Calculated properties

HfZr₂C₂ (No. 71) by r²SCAN → stiffness coefficient c44 80.3 GPa, stiffness coefficient c55 104 GPa, stiffness coefficient c66 121 GPa
Hf₅Sb₉ (No. 85) by r²SCAN → computed bandgap energy 0.0 eV
Y5Ga2Bi (I4/mcm) by r²SCAN → absolute value of eQV_zz/h at the bismuth nucleus 117 MHz, highest Bi NQR frequency 19.4 MHz
LiSc₃Se₄ (No. 166) by r²SCAN → net spin moment 0.0 μ_B/atom
ZnMnCr₄Te₈ (No. 216) by r2SCAN + spin-orbit coupling → magnetization due to electron spin 0.53 T
Zn2SnO4 (P4122), Cl on O's site, site 8d at 0.01 0.26 0.76 by HSE → (0/1+) thermodynamic transition level above the valence band edge 3.29 eV, (0/1+) thermodynamic transition level below the conduction band edge 0.03 eV
Mg₂CrTaN₄ (No. 10) by r²SCAN → ΔE to next VB (same spin) 0.27 eV
CaCrH₅ (No. 62) by r²SCAN → average QTAIM charge of Ca 1.54 e, average QTAIM charge of Cr 1.19 e, average QTAIM charge of H -0.55 e
NiAs-type IrSn (P63/mmc) by r²SCAN → N(EF) including spin-orbit coupling 0.41 per eV per atom
GeIrTe (No. 14) by HSE06 + spin-orbit coupling → undoped electrical conductivity over relaxation time at 600 K 2.3e-05 ×10¹⁸ per Ω m s, undoped electrical conductivity over relaxation time at 900 K 0.0041 ×10¹⁸ per Ω m s
Cu₆TiNbS₈ (No. 115) by r²SCAN → Cu 3d partial density of states at the Fermi level per eV per Cu atom 0.75, Ti 3d partial density of states at the Fermi level per eV per Ti atom 0.32, Nb 4d partial density of states at the Fermi level per eV per Nb atom 0.17, S 3p partial density of states at the Fermi level per eV per S atom 0.59
La₂Ni₄ZnP₃ (No. 115) by r²SCAN → mean ε2 over 800–2500 nm (interband only, no Drude term) 27
rutile SnO2 (P42/mnm), H on O's site, in the growth that favours it most by r2SCAN with HSE06 band edges (remark: further charges may be stable) → formation energy in the +1 charge state with the Fermi level at the valence band maximum -0.79 eV, formation energy in the 0 charge state with the Fermi level at the valence band maximum 2.03 eV
Hf₃BN₂ (No. 71) by r²SCAN → formation energy per atom -1.6 eV per atom
Sb₂S₆O₂₁ (No. 2), vacant O site (VO), Wyck. 2i, x/a = 0.38, y/b = 0.09, z/c = 0.09 by r2SCAN+rVV10 with HSE06 band edges (remark: further charges may be stable) → (0/2+) thermodynamic transition level above the valence band edge 1.78 eV, (0/2+) thermodynamic transition level below the conduction band edge 4.20 eV
BaZnOSe (No. 63) by r²SCAN → m*h,∥c 0.36 mₑ, effective mass of holes in the b direction 1.5 mₑ, a-axis hole effective mass 1.9 mₑ